Computed values

CaO₄Y₂ (Pnma)
functional: DFT-r2SCAN
isochoric heat capacity C_V at T = 50 K: 20.3 J/(mol K)
isochoric heat capacity C_V at T = 100 K: 62.3 J/(mol K)
isochoric heat capacity C_V at T = 200 K: 119.7 J/(mol K)
isochoric heat capacity C_V at T = 298 K: 144.2 J/(mol K)
isochoric heat capacity C_V at T = 600 K: 165.9 J/(mol K)
isochoric heat capacity C_V at T = 1000 K: 171.5 J/(mol K)

LaAlTe3 (C2/m)
functional: r²SCAN+rVV10
isochoric heat capacity C_V at T = 50 K: 60.0 J/(mol K)
isochoric heat capacity C_V at T = 100 K: 92.5 J/(mol K)
isochoric heat capacity C_V at T = 200 K: 113.0 J/(mol K)
isochoric heat capacity C_V at T = 298 K: 119.0 J/(mol K)
isochoric heat capacity C_V at T = 600 K: 123.0 J/(mol K)
isochoric heat capacity C_V at T = 1000 K: 124.0 J/(mol K)

Pt₅Se₄ (P2₁/c)
functional: DFT-r2SCAN
isochoric heat capacity C_V at T = 50 K: 66.6 J/(mol K)
isochoric heat capacity C_V at T = 100 K: 146.7 J/(mol K)
isochoric heat capacity C_V at T = 200 K: 198.9 J/(mol K)
isochoric heat capacity C_V at T = 298 K: 212.4 J/(mol K)
isochoric heat capacity C_V at T = 600 K: 221.4 J/(mol K)
isochoric heat capacity C_V at T = 1000 K: 223.2 J/(mol K)

Bi₃InSe₈Sn₂ (C2/m)
functional: r²SCAN+rVV10
isochoric heat capacity C_V at T = 50 K: 181 J/(mol K)
isochoric heat capacity C_V at T = 100 K: 283 J/(mol K)
isochoric heat capacity C_V at T = 200 K: 330 J/(mol K)
isochoric heat capacity C_V at T = 298 K: 340 J/(mol K)
isochoric heat capacity C_V at T = 600 K: 347 J/(mol K)
isochoric heat capacity C_V at T = 1000 K: 349 J/(mol K)